DFT results

Li2Mn5O10 (#2) by r²SCAN+U → cell volume per atom 10 Å^3/atom
MnPt(110) [P4/mmm]/RbDyO2(10-14) [R-3m] junction by r²SCAN+rVV10 → shortest film–substrate distance 1.94 Å, interface dipole Δ 2.99 eV
Li6NiH8 (#225) by HSE06 → calculated Eg (direct) 1.87 eV
In5Bi2Te (#140), (001) facet by r²SCAN+rVV10 → E_vac − EF 4.4 eV
AgBSeS (#9) by RPA@r²SCAN → mixing energy relative to AgBS2 and AgBSe2 in the C2/c structure 2.849 meV atom⁻¹
Al4C2SeS (#82), Al-site Ho by r²SCAN with HSE06 band edges → number of unpaired electrons outside 4f shells in charge state +2 0.00, number of unpaired electrons outside 4f shells in charge state +1 1, number of unpaired electrons outside 4f shells in charge state 0 0.00
hexaindium heptasulfide (In6S7) (#11), S-site Cl, 2e site, x = 0.83, y = 0.25, z = 0.97, in the growth limit that most favours the defect by r²SCAN with HSE06 band edges → defect formation energy at mid-gap 0.26 eV
copper magnesium tin selenide (Cu2MgSnSe4) (#111) by r2SCAN → EF-referenced center of mass of the occupied Se 4p partial DOS -3.51 eV
LuScCu2O2Te2 (P4mm), on the lattice of LuScCu2O2Se2 by HSE06 → calculated energy gap 1.6 eV
Ba4Sr3MgGe4 (Pm) by HSE06 → calculated energy gap 0.5 eV
AsOF (#9), at a pressure of 4 GPa by HSE06+D3 → calculated energy gap 5.4 eV
FeAlN2 (#115) by hybrid HSE06, quasi-harmonic to first order → average linear thermal expansion coefficient at 300 K (HSE06) 3.1 10⁻⁶/K, linear expansion coefficient α averaged over 300–1000 K with the HSE06 hybrid functional 4.7 10⁻⁶/K, HSE06-calculated mean Grüneisen constant at 300 K 0.69, HSE06-calculated thermal pressure slope αV·KT at 300 K 1.75 MPa/K